Computed values

| Formula | Space group | System | Theory | Result | experiment |
|---|---|---|---|---|---|
| VTa3Nb2C3 | P3m1 | - | PET-OMat-S (machine-learned potential) | lowest optical phonon at the zone centre (negative if imaginary) 44.39 cm⁻¹ | - |
| Mn2Ni3Ag | P4/mmm | - | PBEsol | lowest optical phonon at the zone centre (negative if imaginary) 119.2 cm⁻¹ | - |
| Al3P2As | P3m1 | +0.75% [1-100] uniaxial strain | r²SCAN | lowest optical phonon at the zone centre (negative if imaginary) 83.81 cm⁻¹; mean lattice thermal conductivity at 300 K 58.08 W/(m K); lattice thermal conductivity across the c axis at 300 K 67.06 W/(m K); lattice thermal conductivity along the c axis at 300 K 40.13 W/(m K); mean lattice thermal conductivity at 300 K with a single isotope of each element 58.08 W/(m K) | - |
| CoSiN2 | P6_3/mmc | in the unit cell of CoCN2 | r²SCAN | lowest optical phonon at the zone centre (negative if imaginary) -244.2 cm⁻¹ | - |
| CdHg2ZnTe4 | I-4 | - | MACE-MPA-0 (machine-learned potential) | lowest optical phonon at the zone centre (negative if imaginary) 27.60 cm⁻¹ | - |
| strontium dialuminate (SrAl4O7) | C2/c | -2% [010] uniaxial strain | PBEsol | lowest optical phonon at the zone centre (negative if imaginary) 94.78 cm⁻¹; mean electronic relative permittivity 2.847; long-wavelength refractive index (mean over directions) 1.687 | unstrained SrAl4O7 (C2/c): refractive index = 1.614 (at 589 nm, least principal value) |
| InB4NAs4 | R3m | - | PET-MAD-S 1.6 (machine-learned potential) | lowest optical phonon at the zone centre (negative if imaginary) 62.66 cm⁻¹ | - |
| KAlS2 | I-42d | on the lattice of KAlSe2 | r²SCAN | lowest optical phonon at the zone centre (negative if imaginary) 34.46 cm⁻¹; mean electronic relative permittivity 3.581; long-wavelength refractive index (mean over directions) 1.892; birefringence (extraordinary less ordinary index) -0.055 | - |
| Pb2MgSnSe4 | P2/m | +2.25% strain along [010], no Poisson relaxation | CHGNet 0.3.0 (machine-learned potential) | lowest optical phonon at the zone centre (negative if imaginary) -76.66 cm⁻¹ | - |
| Sr7CaN4 | R3m | - | HSE06 | lowest optical phonon at the zone centre (negative if imaginary) 88.67 cm⁻¹ | - |
| BaHgGe | P63/mmc | - | SevenNet-0 (machine-learned potential) | lowest optical phonon at the zone centre (negative if imaginary) 33.63 cm⁻¹ | - |
| Pt5Cu | P-6m2 | - | EAM (force field) | lowest optical phonon at the zone centre (negative if imaginary) 31.79 cm⁻¹ | - |
| HfPdGa | P-6m2 | - | PBEsol | lowest optical phonon at the zone centre (negative if imaginary) 95.61 cm⁻¹ | - |
| L12 FePd3 | Pm-3m | at 2.5 GPa | MACE-MPA-0 (machine-learned potential) | lowest optical phonon at the zone centre (negative if imaginary) 135.4 cm⁻¹ | - |
| InSn7 | I-42m | - | PBEsol | lowest optical phonon at the zone centre (negative if imaginary) 21.10 cm⁻¹ | - |
| Ca4Au2BiP | P2/m | - | PET-OMat-S (machine-learned potential) | lowest optical phonon at the zone centre (negative if imaginary) 34.02 cm⁻¹ | - |
| CaZn2Ga2N4 | Cm | - | PET-OMat-S (machine-learned potential) | lowest optical phonon at the zone centre (negative if imaginary) 94.73 cm⁻¹ | - |
| Ca3Si5 | P-62m | - | PBEsol | lowest optical phonon at the zone centre (negative if imaginary) 136.3 cm⁻¹; resistivity from phonons at 300 K (in the basal plane) 67.05 μΩ cm; resistivity from phonons at 300 K (along c) 53.50 μΩ cm; electron-phonon coupling constant λ 0.491; electrons' mean free path at 300 K 4.975 nm | - |
| InGa2N2As | P3m1 | - | r²SCAN | lowest optical phonon at the zone centre (negative if imaginary) 60.65 cm⁻¹ | - |
| VTiSi | I4/mmm | - | MACE-MPA-0 (machine-learned potential) | lowest optical phonon at the zone centre (negative if imaginary) 144.8 cm⁻¹ | - |
| BSi2Sb | I-42d | - | SevenNet-0 (machine-learned potential) | lowest optical phonon at the zone centre (negative if imaginary) 70.14 cm⁻¹ | - |
| CaLa2VO6 | R-3 | - | HSE06 | lowest optical phonon at the zone centre (negative if imaginary) -89.93 cm⁻¹ | - |
| BaHgAsH | P4/nmm | - | optB88-vdW | lowest optical phonon at the zone centre (negative if imaginary) 34.02 cm⁻¹ | - |
| Nb2Mo3 | R-3m | at 6 GPa | PET-OMAD-S (machine-learned potential) | lowest optical phonon at the zone centre (negative if imaginary) 196.3 cm⁻¹ | - |